Calculated properties

DFT (PBEsol) predicts that orthorhombic Ca2PdO4 in Cmmm has an elastic Debye temperature θ_D of 494.6 K. PET-MAD-S 1.6 (machine-learned potential) gives orthorhombic SrCaMgPBi in Cmc21 an elastic Debye temperature θ_D of 248.2 K. DFT (r2SCAN) predicts that tetragonal W3Ta in P4/mmm has an elastic Debye temperature θ_D of 343.1 K. DFT (r2SCAN) predicts that CsYIn2I2Br4 in P1 has an elastic Debye temperature θ_D of 90.14 K. hybrid DFT (HSE06) predicts that orthorhombic Sc2PSe in Pmmn (with the lattice vectors of Sc2AsSe) has an elastic Debye temperature θ_D of 451.6 K. DFT (PBEsol) predicts that Ta2Rh3 in Fdd2 has an elastic Debye temperature θ_D of 322.6 K. hybrid DFT (HSE06) predicts that orthorhombic Ti4CN3 in Pmmm has an elastic Debye temperature θ_D of 971.1 K. PET-OMAD-S (machine-learned potential) predicts that monoclinic LaY2BiTe2 in C2/m has an elastic Debye temperature θ_D of 187.5 K. DFT (PBEsol) predicts that rhombohedral YCuOS in R-3m has an elastic Debye temperature θ_D of 429.5 K. DFT (PBEsol) predicts that LiAl2NbO6 in R3 has an elastic Debye temperature θ_D of 689.7 K.